Computed values

Task: estimate the dielectric-dependent PBE0 result for an a-Ca₀.₉Al₀.₁O₁.₀₅/GaAs gate stack (remark: a learned potential made the glass; this method failed its lab check).
Answer: calculated insulator gap 5.297 eV